Computed values

Compound & Symmetry & Theory & Result \\
\hline
Bi3Ga5O12 & Pm & r²SCAN & cell volume V 793.2 Å³; number of formula units Z 3 \\
BaInBi & P3m1 & GGA-PBEsol & cell volume V 109.0 Å³; number of atoms in the cell 3 \\
VCrB2 & P-1 & r²SCAN & cell volume V 137.4 Å³; number of formula units Z 4 \\
Fe3Si & Fm-3m & GGA-PBEsol & cell volume V 171.5 Å³; number of formula units Z 4 \\